Computed values

crystal, symmetry, functional, result
monoclinic SrVO3F, "P21/c, #14", DFT-r2SCAN, cell volume (24 atoms) 357.8 Å³
monoclinic Rb2Ag2PdTe3, "P21/m, #11", r²SCAN+rVV10, cell volume V 471.5 Å³; number of formula units Z 2; volume per atom 29.47 Å³
orthorhombic NbTa3Si4, "Pmmm, #47", DFT-PBEsol, unit cell volume 123.6 Å³; number of atoms in the cell 8; volume per atom 15.46 Å³
Sc5C2, R-3m, DFT-r2SCAN, "cell volume (hexagonal axes, Z = 3) 403.4 Å³; volume per atom 19.21 Å³"
tetragonal MnPd3Ga2, "P4/mmm, #123", PET-OMat-S (machine-learned potential), unit cell volume 90.33 Å³; number of formula units Z 1
monoclinic Ti2AgC, "P21/m, #11", DFT-r2SCAN, cell volume V 112.1 Å³; number of formula units Z 2; volume per atom 14.01 Å³
rhombohedral Bi3AsTe6, "R3m, #160", DFT (LDA), "unit cell volume (hexagonal axes, 30 atoms) 944.3 Å³; volume per atom 31.48 Å³"
monoclinic ZrO2, -, DFT-PBEsol, unit cell volume (Z = 4) 139.8 Å³
LiTe, P42/mcm, DFT-r2SCAN, unit cell volume 331.6 Å³; number of atoms in the cell 12
orthorhombic GaAlN2, "Pmn21, #31", PET-OMat-S (machine-learned potential), unit cell volume 89.45 Å³; number of formula units Z 2
B19 MoPt, -, EAM (force field), cell volume V 63.82 Å³; number of formula units Z 2
hexagonal Li8SiO6, "P63cm, #185", MACE-MPA-0+D3(BJ) (machine-learned potential), cell volume V 267.9 Å³; number of formula units Z 2
rhombohedral FeNiSi4, "R-3m, #166", PET-OMat-S (machine-learned potential), cell volume V (hexagonal axes) 235.1 Å³; number of formula units Z 3
Al5AsP4, Cm, AM05, cell volume 419.9 Å³; number of formula units Z 2
tetragonal WIr2Al, "P4/mmm, #123", DFT-PBE, unit-cell volume 57.71 Å³; number of atoms in the cell 4
MoSi2-type Hf2Cu, I4/mmm, PET-OMat-S (machine-learned potential), conventional cell volume 112.1 Å³; number of formula units Z 2